When FeRh4CuAl2 [P4/mmm] is calculated with r2SCAN + spin-orbit coupling, the mL(Cu) with spins along the c direction is 0.000 Bohr magnetons and the orbital moment per Cu atom (M ∥ a) is -0.003 Bohr magnetons.